Calculated properties

Q: What does r2SCAN+U give for orthorhombic CrPdAgO4 (space group Imma)?
A: The electron DOS mass mde is 3.3 m_0, the effective density of states in the conduction band at 300 K is 1.5e+20 per cm³, the E(next same-spin CB) − E(lowest CB) is 0.00 eV, the hole effective mass is 5.6 m_0, the mh* (DOS) is 7.3 m_0 and the effective density of states for holes at T = 300 K is 5e+20 per cm³.